DFT-HSE06 predicts that a configurationally random alloy of In1.792Y0.208O3 (space group Ia-3, #206) has a calculated band gap with SOC of 2.88 eV and a calculated E_g bowing factor of 0.49 eV.
DFT-HSE06 predicts that Sr2PtP3 (strontium platinum phosphide) (space group Fmmm, #69) has a calculated band gap with SOC of 0.00 eV.
DFT-r2SCAN gives Pd7Sb (space group Fm-3m) a calculated band gap with SOC of 0.00 eV.
DFT-HSE06 gives HgNi2S3 (mercury nickel sulfide) (space group P-3m1, #164) a calculated band gap with SOC of 0.00 eV.
DFT-HSE06 predicts that a configurationally random alloy of CuAlSSe (space group I-42d, #122) has a calculated band gap with SOC of 2.66 eV and a calculated E_g bowing factor of 0.22 eV.
DFT-r2SCAN gives Cu2Cr3HfS8 (copper chromium hafnium sulfide) (space group Pmna, #53) a calculated band gap with SOC of 0.00 eV.
DFT-r2SCAN predicts that Mn3Te4 (manganese telluride) (space group C2/m, #12) has a calculated band gap with SOC of 0.00 eV.
DFT-r2SCAN predicts that CaMgAu (space group P4/nmm) has a calculated band gap with SOC of 0.00 eV.
DFT-r2SCAN gives intermetallic Y2RhPtGa4 (space group Amm2, #38) a calculated band gap with SOC of 0.00 eV.
DFT-HSE06 predicts that TiTe (titanium telluride) (space group P4/nmm, #129) has a calculated band gap with SOC of 0.00 eV.
DFT-r2SCAN gives intermetallic La4Pt3Zn (space group Pmm2, #25) a calculated band gap with SOC of 0.00 eV.
DFT-HSE06 predicts that a configurationally random alloy of Y0.125Sc0.875VO4 (space group I41/amd, #141) has a calculated band gap with SOC of 4.19 eV and a calculated E_g bowing factor of 0.15 eV.